Simulation summary

Zr_{Hf} in a-Hf33.33O66.67 (at.%) was studied in hybrid DFT (HSE06) (remark: this method missed its lab check; a learned potential made the glass; only 3 of 6 sites gave a value), where its site-to-site standard deviation of the vertical transition level (-1 → 0) relative to the valence band maximum equals 0.10 eV.

F_{O} in a-Sr20Ti20O60 (at.%) was studied in hybrid DFT (HSE06) (remark: this method missed its lab check; a learned potential made the glass), where its site-to-site standard deviation of the vertical transition level (0 → +1) relative to the valence band maximum equals 0.18 eV.

Pt_{Si} in a-Hf18.18Si18.18N18.18O45.45 (at.%) was studied in hybrid DFT (HSE06) (remark: this method missed its lab check in oxides; a learned potential made the glass; often inside a band), where its site-to-site standard deviation of the vertical transition level (-2 → -3) relative to the valence band maximum equals 0.18 eV.

Within hybrid DFT (HSE06), Mo_{Hf} in a-Hf16.67Si16.67O66.67 (at.%) (remark: this method missed its lab check; a learned potential made the glass) is found to have a site-to-site standard deviation of the vertical transition level (+2 → +1) relative to the valence band maximum of 0.39 eV, a site-to-site standard deviation of the vertical transition level (+1 → +2) relative to the valence band maximum of 0.27 eV, a site-to-site standard deviation of the vertical transition level (+1 → 0) relative to the valence band maximum of 0.16 eV, a site-to-site standard deviation of the vertical transition level (0 → +1) relative to the valence band maximum of 0.24 eV, a site-to-site standard deviation of the vertical transition level (0 → -1) relative to the valence band maximum of 0.31 eV and a site-to-site standard deviation of the vertical transition level (-1 → 0) relative to the valence band maximum of 0.34 eV.

Within hybrid DFT (HSE06), Hf_{Al} in a-Al50N50 (at.%) (remark: this method missed its lab check in oxides; a learned potential made the glass; only 2 of 6 sites gave a value) is found to have a site-to-site standard deviation of the vertical transition level (-1 → 0) relative to the valence band maximum of 0.18 eV.

N_{O} in a-Al40O60 (at.%) was studied in hybrid DFT (HSE06) (remark: this method missed its lab check; a learned potential made the glass), where its site-to-site standard deviation of the vertical transition level (0 → -1) relative to the valence band maximum equals 0.34 eV and its site-to-site standard deviation of the vertical transition level (-1 → 0) relative to the valence band maximum equals 0.54 eV.